With r2SCAN+rVV10, we obtain for orthorhombic AuBa2S (space group Pmmn) a hull distance of 101 meV atom⁻¹, a cohesive energy Ec of 4.34 eV/atom, a N(EF) of 0.51 per eV per atom, a band value of the electronic specific heat coefficient of 4.84 mJ/(mol K²), a density of 6.10 g cm⁻³ and a formation enthalpy with spin-orbit coupling of -1.492 eV/atom.
With r2SCAN+rVV10, we obtain for tin indium gallium oxide glass (In/(Sn+In+Ga) = 0.24, Ga/(Sn+In+Ga) = 0.13) (remark: a learned potential made the glass) a vibrational entropy at 300 K of 2.42 k_B per atom and an E_ZPE of 67.4 meV atom⁻¹.
Calculations on trigonal HfSe4V (space group P-3m1) with PBEsol+DMFT yield an electronic heat capacity coefficient of 32.340 mJ/(mol K²).
Calculations on half-Heusler BiRhTi with r2SCAN yield a softest optical mode frequency at q = 0 (negative if unstable) of 179.1 1/cm, an average linear thermal expansion coefficient at room temperature of 8.199 10⁻⁶/K, an overall Grueneisen parameter (T = 300 K) of 1.752, a heat capacity at constant pressure (300 K) of 71.61 J/(mol K) and a S(298.15 K) of 103.32 J/(mol K).
With PBEsol+DMFT, we obtain for HfTi2In (space group Pmmm) an electronic heat capacity coefficient of 15.064 mJ/(mol K²).
Calculations on cubic RuTa2W (space group F-43m) with PBEsol+DMFT yield an electronic heat capacity coefficient of 8.248 mJ/(mol K²).
Calculations on triclinic Cu2O6Se2Tl (space group P-1) with r2SCAN yield a hull distance of 73 meV atom⁻¹, a cohesive energy Ec of 3.64 eV/atom, a N(EF) of 0.20 per eV per atom, a band value of the electronic specific heat coefficient of 5.1 mJ/(mol K²), a density of 4.88 g cm⁻³ and a formation enthalpy with spin-orbit coupling of -0.715 eV/atom.
With PBEsol+DMFT, we obtain for trigonal Pd2Pt (space group P-3m1) ((0001) in-plane biaxial strain of +1%) an electronic heat capacity coefficient of 11.913 mJ/(mol K²).
Calculations on monoclinic Ag2Co2CuRu (space group C2/m) with PBEsol+DMFT yield an electronic heat capacity coefficient of 103.14 mJ/(mol K²).
Calculations on trigonal AgBr9Mn2Tl3 (space group P-3m1) with r2SCAN+U+rVV10 yield a hull distance of 51 meV atom⁻¹, a N(EF) of 0.12 per eV per atom, a band value of the electronic specific heat coefficient of 4.1 mJ/(mol K²), a density of 5.86 g cm⁻³ and a formation enthalpy with spin-orbit coupling of -0.884 eV/atom.
Calculations on trigonal Br3InK (space group P-3) with r2SCAN+rVV10 yield a 50 K vibrational entropy of 54.0 J/(mol K), a 100 K vibrational entropy of 115.5 J/(mol K), a 200 K vibrational entropy of 193.0 J/(mol K), a 298 K vibrational entropy of 241.0 J/(mol K), a 600 K vibrational entropy of 327.0 J/(mol K) and a 1000 K vibrational entropy of 390.5 J/(mol K).
With r2SCAN, we obtain for amorphous Fe44B32Co24 (remark: a learned potential made the glass) a vibrational entropy at 300 K of 2.65 k_B per atom and an E_ZPE of 57.2 meV atom⁻¹.
Experiment gives Ce3In (Pm-3m) a Sommerfeld coefficient of 1500 mJ/(mol K²) (Cu3Au type, C_M/T extrapolated to 0 K). With r2SCAN, we obtain for cubic Ce3In (space group Pm-3m) a hull distance of 0.0 meV atom⁻¹, a cohesive energy Ec of 3.92 eV/atom, a N(EF) of 1.91 per eV per atom, a band value of the electronic specific heat coefficient of 18.04 mJ/(mol K²) and a density of 7.57 g cm⁻³.
With r2SCAN, we obtain for Y4CuPSe2 (space group P2/m) a hull distance of 69 meV atom⁻¹, a cohesive energy Ec of 5.14 eV/atom, a N(EF) of 0.54 per eV per atom, a band value of the electronic specific heat coefficient of 10.16 mJ/(mol K²) and a density of 5.36 g cm⁻³.
Calculations on orthorhombic NiO4PtTl (space group Imma) with r2SCAN+U yield a hull distance of 126 meV atom⁻¹, a N(EF) of 0.24 per eV per atom, a band value of the electronic specific heat coefficient of 3.92 mJ/(mol K²), a density of 9.57 g cm⁻³ and a formation enthalpy with spin-orbit coupling of -0.870 eV/atom.
Calculations on tetragonal AgGaMg2Te4 (space group I-42m) with r2SCAN+rVV10 yield a constant-volume heat capacity at 50 K of 86.4 J/(mol K), a constant-volume heat capacity at 100 K of 140.8 J/(mol K), a constant-volume heat capacity at 200 K of 179.2 J/(mol K), a constant-volume heat capacity at 298 K of 189.6 J/(mol K), a constant-volume heat capacity at 600 K of 196.8 J/(mol K) and a constant-volume heat capacity at 1000 K of 198.4 J/(mol K).